HSE06 hybrid DFT predicts that YSc2N3 [P-3m1] has a total magnetic moment of 0.00 μB per formula unit. r2SCAN meta-GGA predicts that Zn2AsN3 [No. 36] has a total spin moment of 0.00 μB/formula unit. DFT-LDA gives Fe3Cr5 [No. 65] a net magnetisation of 0.00 μB per formula unit. r2SCAN meta-GGA predicts that Ca(NH2)2 [I-42d] has a total spin moment of 0.00 μB/formula unit.